Calculated properties

* Na2LiIrCl6 in R3, #146: r2SCAN meta-GGA formation energy from the elements -1.52 eV per atom